CoRh3Pt2 [C2/m]
functional: DFT-r2SCAN
mean Bader charge (Co): 0.60 e
mean Bader charge (Rh): 0.02 e
mean Bader charge (Pt): -0.33 e

AuGeTe3 [C2/m]
functional: r2SCAN+rVV10
unscreened plasma energy of free electrons: 2.50 eV
least unscreened plasma energy over polarisations: 1.12 eV
lowest plasmon: 16.04 eV
sunlight absorbed by an opaque piece: 57 %
daylight through a 10 nm film: 35 %
width of hyperbolic range: 0.12 eV

Mg4HgS5 [R3m], (11-20) surface
functional: r2SCAN+rVV10
surface energy: 0.67 J/m²

PaTiBr6 [C2/m]
functional: DFT-HSE06
sizes of the largest moments within atomic spheres (Ti): 1.57 μB
sizes of the largest moments within atomic spheres (Pa): 0.99 μB